CaYCu2Si2 (space group P-3m1) | r2SCAN | bulk modulus: 83 GPa
Ca2Mg4SSe5 (space group P-1) | PBEsol | bulk modulus: 60 GPa